Computed values

* rhombohedral AgSbTe2 (space group R-3m): r2SCAN+rVV10 enthalpy of formation -0.10 eV atom⁻¹; vs experiment: AgSbTe2 (Fm-3m): formation enthalpy -44.5 kJ/mol (298 K, EMF)
* trigonal Ac2SeSF2 (space group P-3m1): DFT-r2SCAN valence-band separation Ev1 − Ev2 0.00 eV